Calculated properties

K3AuS2 (R-3c) (temperature: 30) was studied in r2SCAN, where its lattice thermal conductivity along c at 30 K by the Boltzmann equation in r2SCAN equals 59.02 W/(m K).